Calculated properties

Within HSE06+SOC, negative charge carriers (e⁻) in Ag2InF5 (space group Cmcm) is found to have a thermoelectric power (TEP) at 600 K with doping of 1e+18 per cubic centimetre of -504 μV K⁻¹, a thermoelectric power (TEP) at 600 K with doping of 1e+19 per cubic centimetre of -308 μV K⁻¹ and a thermoelectric power (TEP) at 600 K with doping of 1e+20 per cubic centimetre of -132 μV K⁻¹.
Holes in Sb2AsS2 (space group C2/m) was studied in HSE06+SOC, where its thermoelectric power (TEP) at 600 K with doping of 1e+18 per cubic centimetre equals 435 μV K⁻¹, its thermoelectric power (TEP) at 600 K with doping of 1e+19 per cubic centimetre equals 250 μV K⁻¹ and its thermoelectric power (TEP) at 600 K with doping of 1e+20 per cubic centimetre equals 103 μV K⁻¹.
Within r2SCAN+SOC, hole carriers in zircon-type ScPO4 is found to have a thermoelectric power (TEP) at 600 K with doping of 1e+18 per cubic centimetre of 752 μV K⁻¹, a thermoelectric power (TEP) at 600 K with doping of 1e+19 per cubic centimetre of 554 μV K⁻¹, a thermoelectric power (TEP) at 600 K with doping of 1e+20 per cubic centimetre of 358 μV K⁻¹ and a thermoelectric power (TEP) at 600 K with doping of 1e+21 per cubic centimetre of 184 μV K⁻¹.
Within r2SCAN+SOC, hole carriers in BiTaO4 (space group I4_1/a) is found to have a thermoelectric power (TEP) at 600 K with doping of 1e+18 per cubic centimetre of 751 μV K⁻¹, a thermoelectric power (TEP) at 600 K with doping of 1e+19 per cubic centimetre of 552 μV K⁻¹, a thermoelectric power (TEP) at 600 K with doping of 1e+20 per cubic centimetre of 354 μV K⁻¹ and a thermoelectric power (TEP) at 600 K with doping of 1e+21 per cubic centimetre of 163 μV K⁻¹.
Within r2SCAN+SOC, negative charge carriers (e⁻) in Ca3Al2O6 (space group I4/mmm) is found to have a thermoelectric power (TEP) at 600 K with doping of 1e+18 per cubic centimetre of -630 μV K⁻¹, a thermoelectric power (TEP) at 600 K with doping of 1e+19 per cubic centimetre of -434 μV K⁻¹, a thermoelectric power (TEP) at 600 K with doping of 1e+20 per cubic centimetre of -247 μV K⁻¹ and a thermoelectric power (TEP) at 600 K with doping of 1e+21 per cubic centimetre of -85 μV K⁻¹.
Within HSE06+SOC, hole carriers in BaLaAlO4 (space group P2_12_12_1) is found to have a thermoelectric power (TEP) at 600 K with doping of 1e+18 per cubic centimetre of 802 μV K⁻¹, a thermoelectric power (TEP) at 600 K with doping of 1e+19 per cubic centimetre of 604 μV K⁻¹, a thermoelectric power (TEP) at 600 K with doping of 1e+20 per cubic centimetre of 406 μV K⁻¹ and a thermoelectric power (TEP) at 600 K with doping of 1e+21 per cubic centimetre of 208 μV K⁻¹.
Hole carriers in PdGeSeS2 (space group C2/m) was studied in r2SCAN+SOC (remark: The undoped crystal's own electrons and holes change the coefficient by 10 μV/K or more up to 10¹⁸ per cm³ at 900 K, and the second set's often at heavier doping and lower temperature too. Those values hang on the gap, and on giving electrons and holes the same relaxation time. r2SCAN usually makes a gap too narrow), where its thermoelectric power (TEP) at 600 K with doping of 1e+18 per cubic centimetre equals 627 μV K⁻¹, its thermoelectric power (TEP) at 600 K with doping of 1e+19 per cubic centimetre equals 430 μV K⁻¹, its thermoelectric power (TEP) at 600 K with doping of 1e+20 per cubic centimetre equals 241 μV K⁻¹ and its thermoelectric power (TEP) at 600 K with doping of 1e+21 per cubic centimetre equals 109 μV K⁻¹.
Within HSE06+SOC, hole carriers in BaLa2In2S7 (space group Pbam) is found to have a thermoelectric power (TEP) at 600 K with doping of 1e+18 per cubic centimetre of 642 μV K⁻¹, a thermoelectric power (TEP) at 600 K with doping of 1e+19 per cubic centimetre of 446 μV K⁻¹, a thermoelectric power (TEP) at 600 K with doping of 1e+20 per cubic centimetre of 266 μV K⁻¹ and a thermoelectric power (TEP) at 600 K with doping of 1e+21 per cubic centimetre of 133 μV K⁻¹.
Within r2SCAN+SOC, hole carriers in Ba6Mg7H26 (space group Immm) is found to have a thermoelectric power (TEP) at 600 K with doping of 1e+18 per cubic centimetre of 678 μV K⁻¹, a thermoelectric power (TEP) at 600 K with doping of 1e+19 per cubic centimetre of 480 μV K⁻¹, a thermoelectric power (TEP) at 600 K with doping of 1e+20 per cubic centimetre of 280 μV K⁻¹ and a thermoelectric power (TEP) at 600 K with doping of 1e+21 per cubic centimetre of 73 μV K⁻¹.
Within r2SCAN+SOC, hole carriers in BaAu2SnS4 (space group C222_1) (remark: The undoped crystal's own electrons and holes change the coefficient by 10 μV/K or more up to 10¹⁸ per cm³ at 900 K, and the second set's often at heavier doping and lower temperature too. Those values hang on the gap, and on giving electrons and holes the same relaxation time. r2SCAN usually makes a gap too narrow. HSE06 gives these bands a gap of 1.40 eV) is found to have a thermoelectric power (TEP) at 600 K with doping of 1e+18 per cubic centimetre of 509 μV K⁻¹, a thermoelectric power (TEP) at 600 K with doping of 1e+19 per cubic centimetre of 314 μV K⁻¹, a thermoelectric power (TEP) at 600 K with doping of 1e+20 per cubic centimetre of 138 μV K⁻¹ and a thermoelectric power (TEP) at 600 K with doping of 1e+21 per cubic centimetre of 28 μV K⁻¹.
Electrons in MgSn2O5 (space group Cmcm) was studied in HSE06+SOC, where its thermoelectric power (TEP) at 600 K with doping of 1e+18 per cubic centimetre equals -430 μV K⁻¹, its thermoelectric power (TEP) at 600 K with doping of 1e+19 per cubic centimetre equals -238 μV K⁻¹ and its thermoelectric power (TEP) at 600 K with doping of 1e+20 per cubic centimetre equals -83 μV K⁻¹.
Hole carriers in In2TiO5 (space group Pnma) was studied in r2SCAN+SOC (remark: The holes are so heavy that they may hop rather than move in bands, which the calculation assumes), where its thermoelectric power (TEP) at 600 K with doping of 1e+18 per cubic centimetre equals 862 μV K⁻¹, its thermoelectric power (TEP) at 600 K with doping of 1e+19 per cubic centimetre equals 664 μV K⁻¹, its thermoelectric power (TEP) at 600 K with doping of 1e+20 per cubic centimetre equals 466 μV K⁻¹ and its thermoelectric power (TEP) at 600 K with doping of 1e+21 per cubic centimetre equals 269 μV K⁻¹.
Within HSE06+SOC, holes in AgAlSnTe4 (space group I-4) is found to have a thermoelectric power (TEP) at 600 K with doping of 1e+18 per cubic centimetre of 488 μV K⁻¹, a thermoelectric power (TEP) at 600 K with doping of 1e+19 per cubic centimetre of 301 μV K⁻¹, a thermoelectric power (TEP) at 600 K with doping of 1e+20 per cubic centimetre of 168 μV K⁻¹ and a thermoelectric power (TEP) at 600 K with doping of 1e+21 per cubic centimetre of 85 μV K⁻¹.
Hole carriers in Y2MgZrO6 (space group P2_1/c) was studied in r2SCAN+SOC, where its thermoelectric power (TEP) at 600 K with doping of 1e+18 per cubic centimetre equals 778 μV K⁻¹, its thermoelectric power (TEP) at 600 K with doping of 1e+19 per cubic centimetre equals 580 μV K⁻¹, its thermoelectric power (TEP) at 600 K with doping of 1e+20 per cubic centimetre equals 383 μV K⁻¹ and its thermoelectric power (TEP) at 600 K with doping of 1e+21 per cubic centimetre equals 197 μV K⁻¹.
Negative charge carriers (e⁻) in B1 BaSe was studied in HSE06+SOC, where its thermoelectric power (TEP) at 600 K with doping of 1e+18 per cubic centimetre equals -584 μV K⁻¹, its thermoelectric power (TEP) at 600 K with doping of 1e+19 per cubic centimetre equals -386 μV K⁻¹, its thermoelectric power (TEP) at 600 K with doping of 1e+20 per cubic centimetre equals -197 μV K⁻¹ and its thermoelectric power (TEP) at 600 K with doping of 1e+21 per cubic centimetre equals -60 μV K⁻¹.
Holes in Ag2ZnIn2S5 (space group Cm) was studied in r2SCAN+SOC (remark: The undoped crystal's own electrons and holes change the coefficient by 10 μV/K or more up to 10¹⁸ per cm³ at 600 K and up to 10¹⁹ at 900 K, and the second set's often at heavier doping and lower temperature too. Those values, of which some even have their sign reversed, hang on the gap, and on giving electrons and holes the same relaxation time. r2SCAN usually makes a gap too narrow. HSE06 gives these bands a gap of 1.25 eV), where its thermoelectric power (TEP) at 600 K with doping of 1e+18 per cubic centimetre equals 558 μV K⁻¹, its thermoelectric power (TEP) at 600 K with doping of 1e+19 per cubic centimetre equals 402 μV K⁻¹, its thermoelectric power (TEP) at 600 K with doping of 1e+20 per cubic centimetre equals 207 μV K⁻¹ and its thermoelectric power (TEP) at 600 K with doping of 1e+21 per cubic centimetre equals 50 μV K⁻¹.